Calculated properties

Within DD-RSH-CAM, a native In interstitial in ScInO₃ [R3̄] is found to have a (+1/+3) transition level above the valence band of 4.84 eV and a (+1/+3) transition level below the conduction band of 1.08 eV.

Sc2CrZrS6 [R3] was studied in r²SCAN, where its cell volume per atom equals 20.5 Å³ per atom.

Within r²SCAN, BaErAgS₃ [C2/m] is found to have a F_vib including zero-point energy at 50 K of 27 meV atom⁻¹, a F_vib including zero-point energy at 100 K of 21 meV atom⁻¹, a F_vib including zero-point energy at 200 K of -3 meV atom⁻¹, a F_vib including zero-point energy at 298 K of -38 meV atom⁻¹, a F_vib including zero-point energy at 600 K of -188 meV atom⁻¹ and a F_vib including zero-point energy at 1000 K of -446 meV atom⁻¹.

Within r²SCAN, CaY2MgO [P4/mmm] is found to have a ρλ along the worst axis of 78.6 ×10⁻¹⁶ Ω m².

ordered In₀.₅Al₀.₅N [Pna2₁] was studied in HSE06, where its computed band gap E_g equals 2.78 eV. When In0.5Al0.5N (alloy, wurtzite, P63mc) is measured, the optical gap is 2.56 eV (film, sputtered on sapphire, degenerate n-type 10^20-10^21 cm-3, Burstein-Moss shifted).

La₂Sb [P4/nmm] was studied in r2SCAN+rVV10, where its magnetization equals 0.082 T and its spin polarisation P(E_F) equals 16 %.

Within r²SCAN, Pb₄SnSe₃Te₂ [R3m] (+0.75% biaxial strain parallel to (112̄0)) is found to have a cell volume per atom of 31.5 Å³ per atom.

BaSb3 [C2/m] was studied in r2SCAN + SOC (remark: The undoped crystal's own electrons and holes change the coefficient by 10 μV/K or more up to 10²⁰ per cm³ at 300 K, up to 10²⁰ at 600 K and up to 10²¹ at 900 K, and the second set's often at heavier doping and lower temperature too. Those values, of which some even have their sign reversed, hang on the overlap, and on giving electrons and holes the same relaxation time. r2SCAN can close a real gap. HSE06 gives these bands no gap), where its undoped Seebeck coefficient at room temperature in the density-of-states scattering model equals 20 μV K⁻¹, its undoped Seebeck coefficient at 600 K in the density-of-states scattering model equals 27 μV K⁻¹ and its undoped Seebeck coefficient at 900 K in the density-of-states scattering model equals 27 μV K⁻¹.

Within PBEsol, CaTe [P6₃/mmc] (relaxed at 1.5 GPa from wurtzite) is found to have a lowest ω_opt(Γ) (< 0 if imaginary) of 54.55 1/cm, an average ε_∞ of 5.249, a n_∞ (orientational average) of 2.291 and a double refraction (n_e − n_o) of 0.288.

Within r²SCAN, Mn₂Fe₅ [P1̄] is found to have a magnetization of 1.73 T and a spin polarisation P(E_F) of -28 %.

ordered Ba₂FeW₀.₅Mo₀.₅O₆ [C2] was studied in r2SCAN+U, where its Bader volume averaged over Ba sites equals 21.3 Å³, its Bader volume averaged over Fe sites equals 9.3 Å³, its Bader volume averaged over W sites equals 8.4 Å³, its Bader volume averaged over Mo sites equals 8.3 Å³ and its Bader volume averaged over O sites equals 12.5 Å³.

Within r²SCAN, MoPdPt₄ [C2/m] is found to have a Pt–Pt nearest-neighbor distance of 2.71 Å, a d_NN(Mo–Pt) of 2.76 Å and a d_NN(Pd–Pt) of 2.76 Å.

akimotoite (MgSiO₃) was studied in r²SCAN, where its low-frequency dielectric constant equals 9.2. As measured, MgSiO3 (phase not stated) has a static permittivity of 6 (ceramic, at 1 MHz).

Within HSE06, Sb3Se2 [R-3m] (-2.4% biaxial strain in the (0001) plane) (remark: without LO-TO splitting) is found to have a highest phonon wavenumber at q = 0 (without LO–TO splitting) of 197 1/cm.

Within r2SCAN+rVV10, CsRb2PuBr5 [Immm] is found to have a d_NN(Pu–Br) of 2.85 Å, a d_NN(Rb–Br) of 3.36 Å and a d_NN(Cs–Br) of 3.99 Å.

Ni₂Sn₃ [P6₃/mmc] was studied in r²SCAN (remark: metallic, and in good metals electrons carry most of the heat), where its ratio of bulk modulus to shear modulus equals 2.02, its longitudinal speed of sound equals 4.60 km s⁻¹, its S-wave velocity V_S equals 2.51 km s⁻¹, its average sound velocity equals 2.80 km s⁻¹, its Debye temperature θ_D equals 315 K and its theoretical minimum κ_L equals 0.76 W m⁻¹ K⁻¹.